Computed values

With PBEsol, we obtain for orthorhombic SnFeMn2 (space group Cmcm) (remark: another spin order may be lower) a magnetic moment of 5.08 μB per formula unit. Calculations on TiCoPdSn (space group I-4m2) with r2SCAN yield a magnetic moment of 1.23 μB per formula unit. With r²SCAN+rVV10, we obtain for orthorhombic RbAs (space group P212121) a magnetic moment of 0.00 μB per formula unit. With r2SCAN, we obtain for cubic AlPtCuRu (space group F-43m) (remark: doubtful; another spin order may be lower) a magnetic moment of 1.15 μB per formula unit. With HSE12, we obtain for triclinic CoCuCl3I (space group P1) (remark: another spin order may be lower) a magnetic moment of 4.00 μB per formula unit. With TASK, we obtain for cubic tetracobalt nitride (space group Pm-3m) a magnetic moment of 7.02 μB per formula unit. With r2SCAN, we obtain for Sc2MgGa2 (space group P4/mbm) a magnetic moment of 0.00 μB per formula unit. With r2SCAN, we obtain for orthorhombic Mg2Sc (space group Cmcm) (remark: the magnetic order is undecided) a magnetic moment of 0.5 μB per formula unit. With PBE, we obtain for Pr2CuO4 (space group I4/mmm) (remark: other calculations of this phase find no net moment) a magnetic moment of 3.48 μB per formula unit. Calculations on Fe3Si (space group Pm-3m) with PBEsol yield a magnetic moment of 6.16 μB per formula unit. Calculations on orthorhombic BeZnS2 (space group Pna21) with PBE yield a magnetic moment of 0.00 μB per formula unit. With r2SCAN, we obtain for trigonal Tl3Te2 (space group P-3m1) a magnetic moment of 0.00 μB per formula unit. Calculations on rhombohedral manganese(II) bromide (space group R3m) with r²SCAN+U+rVV10 yield a magnetic moment of 0.00 μB per formula unit. With r2SCAN, we obtain for orthorhombic Pd2YEu (space group Amm2) a magnetic moment of 0.00 μB per formula unit. Calculations on cubic calcium magnesium oxide (space group Fd-3m) with r²SCAN+U yield a magnetic moment of 0.00 μB per formula unit. Calculations on LaOI (space group P4/nmm) with vdW-DF-cx yield a magnetic moment of 0.00 μB per formula unit. Calculations on monoclinic Sc4GeTe4 (space group C2/m) with r2SCAN yield a magnetic moment of 0.00 μB per formula unit. Calculations on VIr2NbO8 (space group Pm) with r2SCAN (remark: another spin order may be lower) yield a magnetic moment of 1.32 μB per formula unit. With r2SCAN, we obtain for Ta4Fe3 (space group P6/mmm) a magnetic moment of 4.90 μB per formula unit. Calculations on monoclinic Bi3Sn2Sc (space group Pm) with r²SCAN+rVV10 yield a magnetic moment of 0.00 μB per formula unit. Calculations on Ag3ScSb2S6 (space group R-3) with r²SCAN+rVV10 yield a magnetic moment of 0.00 μB per formula unit. Calculations on Li2MnSiO4 (space group Fmm2) with PBEsol+U yield a magnetic moment of 0.00 μB per formula unit. With r²SCAN+U, we obtain for SrLa3Mn3CrO12 (space group R3) a magnetic moment of 8.0 μB per formula unit. With r²SCAN+rVV10, we obtain for monoclinic U2PaTl2S6 (space group C2/m) a magnetic moment of 0.00 μB per formula unit. Calculations on hexagonal W7TaTiCsSi18N36 (space group P-6m2) with r2SCAN yield a magnetic moment of 0.00 μB per formula unit. With r2SCAN, we obtain for orthorhombic Cu14MoV (space group Imm2) (remark: another spin order may be lower) a magnetic moment of 2.50 μB per formula unit. With PBE, we obtain for TiRuO4 (space group Cmmm) (remark: other calculations of this phase find no net moment) a magnetic moment of 1.31 μB per formula unit. Calculations on orthorhombic CdBa2S3 (space group Pnma) with r2SCAN yield a magnetic moment of 0.00 μB per formula unit. With rSCAN, we obtain for Sr2CuWO6 (space group I4/m) (remark: other calculations of this phase find no net moment) a magnetic moment of 1.00 μB per formula unit. With r2SCAN, we obtain for tetragonal PtCo8 (space group I4/mmm) a magnetic moment of 15.44 μB per formula unit. With r2SCAN, we obtain for U2B2C (space group I4/mmm) a magnetic moment of 0.00 μB per formula unit. With r2SCAN, we obtain for tetragonal ZrIn2SrN4 (space group I-42m) a magnetic moment of 0.00 μB per formula unit.